First-principles data

Compound	Theory	Remark	Result	measured
CuS2 on SiGe(110)	r2SCAN with HSE06 band edges	this method failed its lab check	n-type Schottky barrier height 0.34 eV; p-type Schottky barrier height 0.70 eV	-
NiGa on ZnO(0001)	r2SCAN with HSE06 band edges	this method failed its lab check	n-type Schottky barrier height 0.41 eV; p-type Schottky barrier height 2.09 eV	-
c-BN(110) with a CaPb3 overlayer	r2SCAN with HSE06 band edges	this method failed its lab check	n-type Schottky barrier height 1.97 eV; p-type Schottky barrier height 3.81 eV	-
Rh(110)/GdGaO3(100) stack	r2SCAN+rVV10 with HSE06 band edges	this method failed a lab check: a barrier's change between two metals on one substrate; 4f levels left out	n-type Schottky barrier height 2.68 eV; p-type Schottky barrier height 3.15 eV	-
Fm-3m Au(110) on Cmcm Sr2Ta2O7(010)	r2SCAN+rVV10 with HSE06 band edges	this method failed a lab check: a barrier's change between two metals on one substrate	n-type Schottky barrier height 1.26 eV; p-type Schottky barrier height 3.09 eV	-
Ta(110) bonded to MgO(001) (rock salt structure)	r2SCAN+rVV10 with HSE06 band edges	-	n-type Schottky barrier height 2.74 eV	-
1L MoSe2 contacted by Ti(0001)	r2SCAN+rVV10 with HSE06 band edges	this method failed a lab check: a barrier's change between two contacts, against spectra	n-type Schottky barrier height 0.753 eV; p-type Schottky barrier height 1.052 eV	-
P4/mbm Hf3Ge2(100) on P4/nmm PrOI(001)	r2SCAN+rVV10 with HSE06 band edges	this method failed a lab check: a barrier's change between two metals on one substrate; 4f levels left out	n-type Schottky barrier height 0.75 eV; p-type Schottky barrier height 3.57 eV	-
Fd-3m LiZn(111) on P63/m Si3N4(10-10)	r2SCAN+rVV10 with HSE06 band edges	this method failed a lab check: a barrier's change between two metals on one substrate	n-type Schottky barrier height 3.99 eV; p-type Schottky barrier height 1.80 eV	-
AlSb(110) with a Lu overlayer	r2SCAN with HSE06 band edges	this method failed a lab check: a barrier's change between two contacts on one III–V crystal; this method failed a lab check: a barrier's change between two nitrides or other such compounds on Si or Ge	n-type Schottky barrier height 0.67 eV; p-type Schottky barrier height 0.90 eV	-
YB6(110)/SrHfO3(001) stack	r2SCAN+rVV10 with HSE06 band edges	this method failed a lab check: a barrier's change between two metals on one substrate	n-type Schottky barrier height 2.36 eV; p-type Schottky barrier height 3.38 eV	-
AlGaSb2(110) with a Zr overlayer	r2SCAN with HSE06 band edges	this method failed a lab check: a barrier's change between two contacts on one III–V crystal; this method failed a lab check: a barrier's change between two nitrides or other such compounds on Si or Ge	n-type Schottky barrier height 0.463 eV; p-type Schottky barrier height 0.385 eV	-
Si(001) with an Er3Si5 overlayer, with Ir segregation	r2SCAN with HSE06 band edges	this method failed its lab check; 4f levels left out	n-type Schottky barrier height 0.18 eV; p-type Schottky barrier height 0.94 eV	-
CdSe(10-10) with a Pt overlayer	r2SCAN with HSE06 band edges	this method failed a lab check: a barrier's change between two contacts on one III–V crystal; this method failed a lab check: a barrier's change between two nitrides or other such compounds on Si or Ge	n-type Schottky barrier height 0.15 eV; p-type Schottky barrier height 1.26 eV	Pt on CdSe: Schottky barrier for electrons 0.37 eV (300 K)
Pt3Sn(111) on CaF2(111) (fluorite structure)	r2SCAN+rVV10 with HSE06 band edges	-	n-type Schottky barrier height 4.51 eV	-
YSe(100)/CuPN2(101) stack	r2SCAN+rVV10 with HSE06 band edges	this method failed a lab check: a barrier's change between two metals on one substrate	n-type Schottky barrier height 1.57 eV; p-type Schottky barrier height 1.71 eV	-
6H-SiC(000-1) with a NbPtSi overlayer	r2SCAN with HSE06 band edges	this method failed its lab check	n-type Schottky barrier height 0.86 eV; p-type Schottky barrier height 2.05 eV	-
Fe(110) bonded to LaAlO3(10−14) (rhombohedral perovskite structure)	r2SCAN+rVV10 with HSE06 band edges	-	n-type Schottky barrier height 1.33 eV	-
Ru2Si on Si(001), with segregated Mg	r2SCAN with HSE06 band edges	this method failed its lab check	n-type Schottky barrier height 0.61 eV; p-type Schottky barrier height 0.51 eV	-
CdS(000-1) with a Sb overlayer	r2SCAN with HSE06 band edges	this method failed a lab check: a barrier's change between two contacts on one III–V crystal; this method failed a lab check: a barrier's change between two nitrides or other such compounds on Si or Ge	n-type Schottky barrier height 1.34 eV; p-type Schottky barrier height 0.82 eV	-
R-3m Sb(01-15) on Pnma SrCaSi(001)	r2SCAN+rVV10 with HSE06 band edges	this method failed a lab check: a barrier's change between two metals on one substrate	n-type Schottky barrier height 0.456 eV; p-type Schottky barrier height 0.385 eV	-
InGaAs2(001) with an Yb overlayer	r2SCAN with HSE06 band edges	this method failed a lab check: a barrier's change between two contacts on one III–V crystal; this method failed a lab check: a barrier's change between two nitrides or other such compounds on Si or Ge	n-type Schottky barrier height -0.60 eV; p-type Schottky barrier height 1.12 eV	-
AlAs(001) with a NiSi2 overlayer	r2SCAN with HSE06 band edges	this method failed a lab check: a barrier's change between two contacts on one III–V crystal; this method failed a lab check: a barrier's change between two nitrides or other such compounds on Si or Ge	n-type Schottky barrier height 1.02 eV; p-type Schottky barrier height 0.97 eV	-
Fe(110) on WO3(010) (monoclinic tungsten trioxide structure)	r2SCAN+rVV10 with HSE06 band edges	-	n-type Schottky barrier height -0.04 eV	-
Cr(110) on Ta3N5(110) (pseudobrookite structure)	r2SCAN+rVV10 with HSE06 band edges	-	n-type Schottky barrier height 0.19 eV	-
TbZn(110)/La2Hf2O7(110) stack	r2SCAN+rVV10 with HSE06 band edges	this method failed a lab check: a barrier's change between two metals on one substrate; 4f levels left out	n-type Schottky barrier height 1.59 eV; p-type Schottky barrier height 4.31 eV	-
Pb(111)/Cu2O(111) stack	r2SCAN+rVV10 with HSE06 band edges	this method failed a lab check: a barrier's change between two metals on one substrate	n-type Schottky barrier height 0.757 eV; p-type Schottky barrier height 1.20 eV	-
1L PdSe2 contacted by Cr(100)	r2SCAN+rVV10 with HSE06 band edges	the sheet didn't stay whole; this method failed a lab check: a barrier's change between two contacts, against spectra	n-type Schottky barrier height 1.394 eV; p-type Schottky barrier height 0.851 eV	-
Cu(001) bonded to Y2O3(110) (bixbyite structure)	r2SCAN+rVV10 with HSE06 band edges	-	n-type Schottky barrier height 2.28 eV	-
a-Hf0.9Be0.1O1.9/GaN	r2SCAN with hybrid band edges	a learned potential made the glass; this method failed a lab check: barrier for electrons	conduction band step from GaN to Hf0.9Be0.1O1.9 1.851 eV	-
1L Sb2Te3 contacted by Cd(0001)	r2SCAN+rVV10 with HSE06 band edges	this method failed a lab check: a barrier's change between two contacts, against spectra	n-type Schottky barrier height -0.308 eV; p-type Schottky barrier height 1.04 eV	-
AlGaAs2(110) with a Ti5Si3 overlayer	r2SCAN with HSE06 band edges	this method failed a lab check: a barrier's change between two contacts on one III–V crystal; this method failed a lab check: a barrier's change between two nitrides or other such compounds on Si or Ge	n-type Schottky barrier height 0.68 eV; p-type Schottky barrier height 1.06 eV	-